Computed values

crystal	space group	method	result
ZrGe2	P21/m	mBEEF	unit cell volume (Z = 2) 106.5 Å³
silver bismuth sulfide AgBiS	Pnma	r²SCAN+rVV10	volume of the conventional unit cell 331.7 Å³; number of formula units Z 4
ZnAgYAsP	P3m1	r²SCAN	cell volume 100.9 Å³; number of atoms in the cell 5
Tl2PtCl6	Fm-3m	HSE	volume of the unit cell 1005 Å³; number of atoms in the cell 36
VNb2CN2	P-6m2	GGA-PBEsol	cell volume (6 atoms) 60.77 Å³; volume per atom 10.13 Å³
Ce-Co-Al compound CeCo3Al6	Pmma	r²SCAN	cell volume V 302.2 Å³; number of atoms in the cell 20; volume per atom 15.11 Å³
neodymium tantalum oxide NdTaO4	Cmc2_1	r²SCAN	cell volume (24 atoms) 320.9 Å³; volume per atom 13.37 Å³
yttrium ruthenium oxide Y5Ru2O12	C2/m	r²SCAN	cell volume (Z = 2) 497.4 Å³; volume per atom 13.09 Å³